Computed values

| compound | space group | functional | density [g cm⁻³] | energy relative to competing phases [meV per atom] | E_coh per atom [eV/atom] | electronic density of states at the Fermi level N(E_F) [per eV per atom] | measured |
|---|---|---|---|---|---|---|---|
| Mg2Tl | P-62m | r2SCAN | 6.12 | -5 | 1.90 | 0.34 | Mg2Tl (Fe2P type, P-62m): density = 6.05 g/cm³ (powder, X-ray density) |
| Nb4GaB | P4/mcc | r2SCAN | 8.13 | 22 | 6.26 | 0.63 | - |